| Crystal | Space group | Theory | Result |
|---|---|---|---|
| V4HgCl8 | No. 12 | r2SCAN+U shifted to the HSE06 gap | refractive index at long wavelengths 1.95; electronic permittivity 3.81; refractive index at 589 nm 2.01; birefringence at long wavelengths 0.077; birefringence at 589 nm 0.099; Abbe number 22 |
| ZrNp2Cs2Se6 | No. 12 | r2SCAN+rVV10 shifted to the HSE06 gap | refractive index at long wavelengths 2.62; electronic permittivity 6.85; birefringence at long wavelengths 0.593; birefringence at 589 nm 0.604; onset of direct absorption at 1 per μm 1.50 eV |